Computed values

rhombohedral lithium lanthanum sulfide (LiLaS₂) (R-3m) by PBEsol => unit-cell volume (hexagonal axes) 266.7 Å³, number of atoms in the cell 12
cubic TlCl (thallous chloride) (Fm-3m) by r2SCAN => conventional cell volume (8 atoms) 265.8 Å³, volume per atom 33.22 Å³
monoclinic copper nickel oxide (Cu₂NiO₄) (C2/c) by r²SCAN+U => cell volume V (28 atoms) 271.6 Å³, volume per atom 9.700 Å³
rhombohedral Cd2 O3 Ra3 S2 (R3m) by r²SCAN+rVV10 => unit cell volume (hexagonal axes) 738.0 Å³, number of formula units Z 3
Li2AgTaSe2S2 (Fmm2) by PET-MAD-S 1.6 (machine-learned potential) => cell volume 762.4 Å³, number of atoms in the cell 32
orthorhombic La-Al compound La₂Al₃ (Cmce) by r2SCAN => unit cell volume (Z = 4) 512.6 Å³
MgCdGe2N4 (Pc) by HSE06 => cell volume V 198.1 Å³, number of formula units Z 2, volume per atom 12.38 Å³
tetragonal francium sodium lithium telluride (Fr₂NaLiTe₂) (P-4m2) by PBEsol => cell volume V (6 atoms) 226.6 Å³
Zr3C2 (R-3c) by PBEsol => cell volume V (hexagonal axes) 451.9 Å³, number of atoms in the cell 30
cubic Mo-Rh compound Mo₃Rh (Pm-3n) by rMS-RPBEl => unit-cell volume (8 atoms) 121.5 Å³, volume per atom 15.18 Å³
tetragonal Y-In-Sn compound Y₂InSn₅ (I4/mmm) by PBE => unit cell volume 418.5 Å³, number of atoms in the cell 16
NdCuSb2 (P4/nmm) by r2SCAN => cell volume V (8 atoms) 193.0 Å³
BaSm2Ti4O12 (Pm) by r²SCAN+rVV10 => cell volume 2066 Å³, number of formula units Z 9
Fe2ClF5 (Imm2) by r²SCAN+U => cell volume (Z = 2) 229.3 Å³, volume per atom 14.33 Å³
HfZrO₄ (HZO) (P2₁/c) by SevenNet-0 (machine-learned potential) => unit cell volume (12 atoms) 156.3 Å³, volume per atom 13.03 Å³
tetragonal PbZrO₃ (lead zirconium oxide) (P4mm) by LDA => unit cell volume (Z = 1) 70.64 Å³
hexagonal C1 Pb2 Sn1 (P6₃mc) by SevenNet-0 (machine-learned potential) => volume of the conventional unit cell (Z = 2) 214.0 Å³
TaNS (P21/c) by r2SCAN => unit cell volume 163.0 Å³, number of formula units Z 4, volume per atom 13.58 Å³
cubic Ta-Mo compound TaMo₂ (Fd-3m) by r2SCAN => cell volume V (Z = 8) 406.3 Å³
Ba2Pb2Ta3NbO12 (I4mm) by r2SCAN => unit cell volume 543.2 Å³, number of formula units Z 2
rhombohedral Ge3 N5 Ti1 (R-3m) by r2SCAN => volume of the conventional unit cell (hexagonal axes) 1236 Å³, number of formula units Z 12
orthorhombic barium cerium telluride (Ba₃CeTe₇) (Imm2) by r²SCAN+rVV10 => unit cell volume (22 atoms) 832.5 Å³
hexagonal cesium zinc phosphide (CsZnP) (P-6m2) by PET-OMAD-S (machine-learned potential) => cell volume (3 atoms) 81.83 Å³, volume per atom 27.28 Å³
hexagonal titanium germanide (Ti₅Ge₃) (P6₃/mcm) by BLYP => cell volume (Z = 2) 270.4 Å³
triclinic As1 F1 Se5 (P1) by HSE06+D3(BJ) => cell volume V 171.3 Å³, number of formula units Z 1
monoclinic yttrium aluminum nitride (YAl₇N₈) (Cm) by r2SCAN => conventional cell volume 361.0 Å³, number of atoms in the cell 32
monoclinic O20 Sb4 Si4 Sr1 Tl2 (Pc) by r²SCAN+rVV10 => cell volume 884.7 Å³, number of formula units Z 2
ZrSi2-type titanium digermanide by PET-OMat-S (machine-learned potential) => conventional cell volume (Z = 4) 196.7 Å³
tetragonal strontium europium osmium phosphide (SrEuOs₄P₄) (P4/mmm) by r2SCAN => unit cell volume 182.3 Å³, number of formula units Z 1, volume per atom 18.23 Å³
NiCr3S6 (R-3) by r2SCAN => unit cell volume (hexagonal axes) 505.2 Å³, number of formula units Z 3
tetragonal Sm-Fe-Al compound SmFe₄Al₈ (I4/mmm) by r2SCAN => conventional cell volume 384.0 Å³, number of atoms in the cell 26
monoclinic O8 Si3 Zr1 (P2/m) by PBEsol => cell volume V 108.3 Å³, number of atoms in the cell 12, volume per atom 9.025 Å³